Task: estimate the VASP (LDA) result for 80 nm of Ge with 5×10¹⁹ cm⁻³ P on 1×10¹⁶ cm⁻³ Al, after 10000 s at 560 °C.
Answer: active dopant concentration at zero depth 1.80 10¹⁹ cm⁻³